Computed values

1. Sr2Pd2Ag (#71): HSE03 unit cell volume 249.9 Å³, number of formula units Z 2, volume per atom 24.99 Å³
2. CsCl-type RhIn (#221): DFT (PBEsol) unit cell volume 32.32 Å³, number of atoms in the cell 2
3. luzonite-type InGa3As4: DFT (PBE) unit cell volume 201.5 Å³, number of formula units Z 1
4. HfNbGe2O8 (I-4m2): MACE-MPA-0 (machine-learned potential) unit cell volume (Z = 2) 280.8 Å³
5. rocksalt PbS: r2SCAN meta-GGA unit cell volume (8 atoms) 213.2 Å³
6. MnFe4Co2 (#42): DFT (PBE) unit cell volume 318.7 Å³, number of formula units Z 4
7. CaAuLi (#8): optB86b-vdW unit cell volume (Z = 4) 260.0 Å³
8. Cu2AgSn (#225): DFT-LDA unit cell volume 238.2 Å³, number of formula units Z 4
9. Mg2Hf2Sc (I4/mmm): optPBE-vdW unit cell volume 223.1 Å³, number of formula units Z 2, volume per atom 22.31 Å³
10. Mg3ZnSe4 (#121): r2SCAN+rVV10 unit cell volume 401.9 Å³, number of atoms in the cell 16
11. Li5BiI4 (#12): r2SCAN+D4 unit cell volume 1080 Å³, number of formula units Z 4, volume per atom 27.00 Å³
12. HfPt4S4Se6 (#12): rVV10 unit cell volume (Z = 2) 652.2 Å³, volume per atom 21.74 Å³